DFT results

Calculations on 1L-MoTe$_{2}$/1L-CdPSe$_{3}$ with r²SCAN+rVV10 with HSE06 band edges (remark: this method failed a lab check: barrier for holes) yield a valence band discontinuity ΔE$_{v}$ (positive if higher in CdPSe$_{3}$) of -1.150 eV.